Computed values

1. Ni5CuP (P4/mmm): PBEsol+DMFT maximum dynamically screened moment of a d shell in the paramagnetic state 0.271 Bohr magnetons, maximum instantaneous local moment of a d shell 1.010 Bohr magnetons, quasiparticle mass renormalization 1.554
2. VxSn1−xO2 (x = 0.25) (P4_2/mnm, No. 136), random mixed crystal: r2SCAN+U alloy formation energy relative to the end members 24.5 meV atom⁻¹, interaction parameter of mixing Ω_mix 0.392 eV per shared site, spin magnetisation per atom 0.08 μB/atom, volumetric mass density 6.42 g/cm3, relative volume deviation from Vegard's law 0.3 %
3. C12H8Ca2O6 (P2_1/c, No. 14): r2SCAN+rVV10 mean net atomic charge of Ca from Bader analysis 1.63 e, mean net atomic charge of H from Bader analysis 0.19 e, mean net atomic charge of C from Bader analysis 0.26 e, mean net atomic charge of O from Bader analysis -1.32 e
4. columbite-type zinc metavanadate, negative charge carriers (e⁻): r2SCAN + SOC Seebeck coefficient (1e+18 cm⁻³ doping, 300 K) -696 μV K⁻¹, Seebeck coefficient (1e+19 cm⁻³ doping, 300 K) -498 μV K⁻¹, Seebeck coefficient (1e+20 cm⁻³ doping, 300 K) -303 μV K⁻¹, Seebeck coefficient (1e+21 cm⁻³ doping, 300 K) -134 μV K⁻¹
5. TlFeMo2O8 (Pnma, No. 62): r2SCAN+U 44 component of the elastic stiffness tensor in Voigt notation 9.0 GPa, 55 component of the elastic stiffness tensor in Voigt notation 29.0 GPa, 66 component of the elastic stiffness tensor in Voigt notation 31.7 GPa
6. kesterite Ag2ZnGeS4 (I-4), at 300 K: DFT (r2SCAN) cubic anharmonic force as a percentage of the harmonic force at classical thermal displacements 22, Γ_4ph as a percentage of Γ_total for heat-carrying phonons 34, coherences' conductivity κC as a percentage of total lattice thermal conductivity 16
7. baghdadite (Ca3ZrSi2O9), H interstitial defect: r2SCAN with HSE06 band edges E(-1/+1) - E_VBM 4.18 eV, E_CBM - E(-1/+1) 2.15 eV
8. ThIrAl (P-62m, No. 189): DFT (r2SCAN) occupation n_3p per Al atom 2.0, DOS-weighted average of E − EF over occupied Al 3p states -2.90 eV
9. arsenopyrite-type rhodium diphosphide (P2_1/c, No. 14): DFT (r2SCAN) 11 component of the elastic stiffness tensor in Voigt notation 346 GPa, 12 component of the elastic stiffness tensor in Voigt notation 78.4 GPa, 13 component of the elastic stiffness tensor in Voigt notation 93.3 GPa, 22 component of the elastic stiffness tensor in Voigt notation 434 GPa, 23 component of the elastic stiffness tensor in Voigt notation 77.1 GPa, 33 component of the elastic stiffness tensor in Voigt notation 365 GPa
10. V2AlN (P6_3/mmc, No. 194): DFT-PBEsol average volume per atom 11.4 Å³/atom
11. Hg2Zn2Se3Te (Cm): DFT-PBEsol enthalpy of formation -0.37 eV/atom
12. Li2PtGa (F-43m, No. 216): DFT (r2SCAN) bulk modulus B 92 GPa
13. Ti5Co4Pd (P4/mmm): DFT (r2SCAN) bulk modulus B 157 GPa
14. chalcopyrite ZnSiSb2: DFT (r2SCAN) no 3.754, n (E ∥ c) 3.800
15. Sc2As (P-62m), (10-10) surface, 6.3 Å film: DFT-PBEsol E_surf 1.30 J/m^2
16. Rb4SSe (P4/mmm, No. 123): DFT-PBEsol average volume per atom 39.8 Å³/atom
17. As4SeS2 (R-3m): r2SCAN+rVV10 bulk modulus B 35 GPa
18. RhPt3Bi4 (P2/m, No. 10): DFT (r2SCAN) Im ε_inter at ħω = 3 eV 12, Im ε_inter at ħω = 5 eV 7.1
19. NbGeSb (P4/nmm, No. 129): DFT (r2SCAN) 11 component of the elastic stiffness tensor in Voigt notation 233 GPa, 12 component of the elastic stiffness tensor in Voigt notation 78.9 GPa, 13 component of the elastic stiffness tensor in Voigt notation 72.7 GPa, 33 component of the elastic stiffness tensor in Voigt notation 275 GPa, 44 component of the elastic stiffness tensor in Voigt notation 88.2 GPa, 66 component of the elastic stiffness tensor in Voigt notation 116 GPa
20. CaRuIrAs2 (I-4m2, No. 119): DFT (r2SCAN) 11 component of the elastic stiffness tensor in Voigt notation 207 GPa, 12 component of the elastic stiffness tensor in Voigt notation 93.8 GPa, 13 component of the elastic stiffness tensor in Voigt notation 55.4 GPa, 33 component of the elastic stiffness tensor in Voigt notation 73.4 GPa, 44 component of the elastic stiffness tensor in Voigt notation 3.6 GPa, 66 component of the elastic stiffness tensor in Voigt notation 98.2 GPa
21. SrCa2Pt7B2 (R-3m, No. 166): DFT (r2SCAN) reflectivity at 450 nm 51 %, reflectivity at 550 nm 59 %, reflectivity at 633 nm 63 %, reflectivity at 650 nm 64 %
22. melilite-type Eu2MgSi2O7, at 300 K: DFT (r2SCAN) cubic anharmonic force as a percentage of the harmonic force at classical thermal displacements 15, Γ_4ph as a percentage of Γ_total for heat-carrying phonons 10, coherences' conductivity κC as a percentage of total lattice thermal conductivity 19
23. V2Te2O9 (Fdd2), holes: r2SCAN + SOC largest ratio of power factor to scattering time at 300 K 9.5 ×10¹⁰ W/(m K² s), largest ratio of power factor to scattering time at 600 K 13 ×10¹⁰ W/(m K² s), largest ratio of power factor to scattering time at 900 K 14 ×10¹⁰ W/(m K² s)
24. Hf2GaB (R3m): PET-OMat-S (machine-learned potential) enthalpy of formation -0.45 eV/atom
25. Ca8La (I4/mmm, No. 139): DFT (r2SCAN) magnetic moment per atom 0.00 μB/atom
26. InSbS3 (Pnma, No. 62), F replacing S, site 4c at 0.31 0.25 0.21: hybrid DFT (HSE06) (remark: further charges may be stable) E(-1/+1) - E_VBM 1.71 eV, E_CBM - E(-1/+1) 0.43 eV
27. Sr3Ta2O2N4 (I4/mmm, No. 139): DFT (r2SCAN) threshold photon energy ħω_ib for interband absorption 1.28 eV, solar energy absorption of an opaque layer 76 %, visible light transmission (VLT) through a 10 nm film 71 %, bandwidth of hyperbolic dispersion 0.05 eV, mean ε2 over 800–2500 nm (interband only, no Drude term) 0.80
28. BiIn2Se4 (Imma): r2SCAN+rVV10 average Bader volume per Bi atom 24.0 Å3, average Bader volume per In atom 21.7 Å3, average Bader volume per Se atom 34.2 Å3
29. SnIrS (P21/c): r2SCAN + SOC (remark: The undoped crystal's own electrons and holes change the coefficient by 10 μV/K or more up to 10¹⁹ per cm³ at 600 K and up to 10¹⁹ at 900 K, and the second set's often at heavier doping and lower temperature too. Those values hang on the gap, and on giving electrons and holes the same relaxation time. r2SCAN usually makes a gap too narrow. HSE06 gives these bands a gap of 0.70 eV) intrinsic electrical conductivity in the most conductive direction divided by the relaxation time at 300 K 0.0048 ×10¹⁸ per Ω m s, intrinsic electrical conductivity in the most conductive direction divided by the relaxation time at 600 K 0.35 ×10¹⁸ per Ω m s, intrinsic electrical conductivity in the most conductive direction divided by the relaxation time at 900 K 1.9 ×10¹⁸ per Ω m s, σ2/τ (undoped, 300 K) 0.0036 ×10¹⁸ per Ω m s, σ2/τ (undoped, 600 K) 0.22 ×10¹⁸ per Ω m s, σ2/τ (undoped, 900 K) 1.1 ×10¹⁸ per Ω m s
30. amorphous ZrO2, Se replacing O: hybrid DFT (HSE06) (remark: this method failed its lab check; a learned potential made the glass) std. dev. of the +2/+1 charge transition level (above VBM, over sites) 0.30 eV, std. dev. of the +1/0 charge transition level (above VBM, over sites) 0.34 eV, std. dev. of the +2/0 charge transition level (above VBM, over sites) 0.28 eV
31. HfZr2Ni4As4 (Pm, No. 6): DFT (r2SCAN) Hf 5d projected DOS at the Fermi level (states/eV per Hf atom) 0.24, Zr 4d projected DOS at the Fermi level (states/eV per Zr atom) 0.29, Ni 3d projected DOS at the Fermi level (states/eV per Ni atom) 0.20, As 4s projected DOS at the Fermi level (states/eV per As atom) 0.006, As 4p projected DOS at the Fermi level (states/eV per As atom) 0.076
32. LiSrY2(BO3)3 (P321, No. 150): DFT (r2SCAN) magnitude of CQ(Sr) 42.9 MHz, Sr NQR frequency ν_NQR (highest line) 7.15 MHz, principal component of the electric field gradient at the yttrium site -9.25 ×10²¹ V/m², yttrium electric field gradient (EFG) asymmetry parameter 0.96